First-principles data

Task: estimate the PBEsol+DMFT result for the hafnium niobium nitride Hf₂Nb₃N₄ (P3̄m1, No. 164).
Answer: Sommerfeld coefficient 9.144 mJ/(mol K²)